| crystal | symmetry | method | result |
|---|---|---|---|
| SmTbNBr3 | No. 12 | r²SCAN+rVV10 | hole mass along the b-axis 0.84 m_e |
| YMnW2O8 | No. 1 | r²SCAN+U | m* of holes at 10° from the a-axis 34 m_e |
| Ba3SiN3H | Cmce | DFT (r2SCAN) | hole effective mass along a 0.80 m_e; m*h,∥c 1.7 m_e; hole mass along the b-axis 36 m_e |
| FrRbH2Cl4 | No. 97 | r²SCAN+rVV10 | valence-band hole effective mass within the ab plane 1.9 m_e; m*h,∥c 9.1 m_e |
| K2CaCd2O4 | No. 12 | DFT (r2SCAN) | effective hole mass mh parallel to [10−1] 2.8 m_e; hole mass along the b-axis 4.8 m_e; hole effective mass at 21 degrees from the direction perpendicular to the ab plane 5.4 m_e |
| NaMn(SO4)2 | No. 2 | r²SCAN+U | mh* (8° from b*) 1.0 m_e; m* of holes at 4° from the a-axis 3.5 m_e; hole effective mass at 4 degrees from the direction perpendicular to the ab plane 9.3 m_e |
| K2AgPu2S6 | No. 12 | r²SCAN+rVV10 | hole mass along the b-axis 0.42 m_e; hole effective mass along a 3.0 m_e; hole effective mass perpendicular to the ab plane 20 m_e |
| Sr2CoRuO6 | No. 12 | r²SCAN+U | hole effective mass along a 1.5 m_e; hole mass along the b-axis 1.5 m_e; hole effective mass perpendicular to the ab plane 39 m_e |
| potassium tetrafluoroferrate(III) | No. 63 | r²SCAN+U | hole effective mass along a 2.8 m_e; hole mass along the b-axis 5.6 m_e; m*h,∥c 9.7 m_e |
| Pr2ZnMnO6 | No. 12 | r²SCAN+U | hole mass along the b-axis 0.73 m_e; mh at 4° to [001] 1.0 m_e; hole effective mass mh* at 4° from the (100) normal 17 m_e |
| Rb2KTl3Br6 | No. 12 | r²SCAN+rVV10 | mh at 25° to [001] 3.3 m_e; hole mass along the b-axis 4.3 m_e; effective hole mass 12° away from the [101] direction 6.9 m_e |
| hexagonal lanthanum trichloride | No. 176 | r²SCAN+rVV10 | valence-band hole effective mass within the ab plane 3.4 m_e; m*h,∥c 1.7 m_e |
| C10H10Br2N2O3 | No. 2 | r²SCAN+rVV10 | m* of holes at 3° from the a-axis 1.6 m_e; effective hole mass 19° away from the [01−1] direction 3.9 m_e |
| BaCuAlP2 | No. 67 | DFT (r2SCAN) | hole mass along the b-axis 0.29 m_e; m*h,∥c 0.85 m_e; hole effective mass along a 1.2 m_e |
| Li2Al(CO3)(PO4) | P21/m | DFT (r2SCAN) | hole mass along the b-axis 2.0 m_e; m* of holes at 4° from the a-axis 23 m_e |
| Fr3Al2H9 | No. 194 | DFT (r2SCAN) | valence-band hole effective mass within the ab plane 7.2 m_e; m*h,∥c 8.6 m_e |